Computed values

Formula	Space group	Theory	Result
monoclinic Al9Co2	#14	r2SCAN	r.m.s. amplitude of vibration of cobalt parallel to the a axis at 298 K 0.060 Å; rms displacement of Co along the b axis at 298 K 0.060 Å; r.m.s. amplitude of thermal vibration of Co along the c-axis at T = 298 K 0.061 Å; r.m.s. amplitude of vibration of aluminum parallel to the a axis at 298 K 0.085 Å; rms displacement of Al along the b axis at 298 K 0.084 Å; r.m.s. amplitude of thermal vibration of Al along the c-axis at T = 298 K 0.083 Å
monoclinic Cd2SO6H2	#15	r2SCAN	r.m.s. amplitude of vibration of sulfur parallel to the a axis at 298 K 0.093 Å; rms displacement of S along the b axis at 298 K 0.104 Å; r.m.s. amplitude of thermal vibration of S along the c-axis at T = 298 K 0.106 Å; r.m.s. amplitude of vibration of oxygen parallel to the a axis at 298 K 0.124 Å; rms displacement of O along the b axis at 298 K 0.134 Å; r.m.s. amplitude of thermal vibration of O along the c-axis at T = 298 K 0.128 Å
low-temperature monoclinic barium bismuthate	#14	r2SCAN	r.m.s. amplitude of vibration of oxygen parallel to the a axis at 298 K 0.121 Å; rms displacement of O along the b axis at 298 K 0.139 Å; r.m.s. amplitude of thermal vibration of O along the c-axis at T = 298 K 0.123 Å
perovskite TiSmO3	-	r2SCAN+U	r.m.s. amplitude of vibration of samarium parallel to the a axis at 298 K 0.066 Å; rms displacement of Sm along the b axis at 298 K 0.070 Å; r.m.s. amplitude of thermal vibration of Sm along the c-axis at T = 298 K 0.071 Å; r.m.s. amplitude of vibration of titanium parallel to the a axis at 298 K 0.060 Å; rms displacement of Ti along the b axis at 298 K 0.060 Å; r.m.s. amplitude of thermal vibration of Ti along the c-axis at T = 298 K 0.060 Å
monoclinic NbSrF7	#11	r2SCAN	r.m.s. amplitude of vibration of strontium parallel to the a axis at 298 K 0.102 Å; rms displacement of Sr along the b axis at 298 K 0.095 Å; r.m.s. amplitude of thermal vibration of Sr along the c-axis at T = 298 K 0.088 Å; r.m.s. amplitude of vibration of niobium parallel to the a axis at 298 K 0.080 Å; rms displacement of Nb along the b axis at 298 K 0.084 Å; r.m.s. amplitude of thermal vibration of Nb along the c-axis at T = 298 K 0.079 Å
rhombohedral HfMnO3	#148	r2SCAN+U	r.m.s. amplitude of thermal vibration of Mn along the c-axis at T = 298 K 0.083 Å; rms thermal displacement of Mn atoms normal to the c axis at 298 K 0.080 Å; r.m.s. amplitude of thermal vibration of Hf along the c-axis at T = 298 K 0.069 Å; rms thermal displacement of Hf atoms normal to the c axis at 298 K 0.062 Å; r.m.s. amplitude of thermal vibration of O along the c-axis at T = 298 K 0.083 Å; rms thermal displacement of O atoms normal to the c axis at 298 K 0.077 Å
orthorhombic CrScZnS4	#74	r2SCAN	r.m.s. amplitude of vibration of zinc parallel to the a axis at 298 K 0.100 Å; rms displacement of Zn along the b axis at 298 K 0.090 Å; r.m.s. amplitude of thermal vibration of Zn along the c-axis at T = 298 K 0.094 Å; r.m.s. amplitude of vibration of scandium parallel to the a axis at 298 K 0.084 Å; rms displacement of Sc along the b axis at 298 K 0.092 Å; r.m.s. amplitude of thermal vibration of Sc along the c-axis at T = 298 K 0.093 Å
TmCuS2	Pnma	r2SCAN	r.m.s. amplitude of vibration of thulium parallel to the a axis at 298 K 0.087 Å; rms displacement of Tm along the b axis at 298 K 0.082 Å; r.m.s. amplitude of thermal vibration of Tm along the c-axis at T = 298 K 0.092 Å; r.m.s. amplitude of vibration of copper parallel to the a axis at 298 K 0.132 Å; rms displacement of Cu along the b axis at 298 K 0.137 Å; r.m.s. amplitude of thermal vibration of Cu along the c-axis at T = 298 K 0.116 Å